Simulation summary

When monolayer MoSi2N4 on Al(111) is calculated with r²SCAN+rVV10 with HSE06 band edges (remark: this method failed a lab check: a barrier's change between two contacts, against spectra), the Schottky barrier height for electrons is 0.212 eV and the Schottky barrier height for holes is 2.165 eV. We ran r²SCAN+rVV10 on Ga₂SnTe (I-42d, tetragonal) and found that its volume is 29.5 Å^3/atom.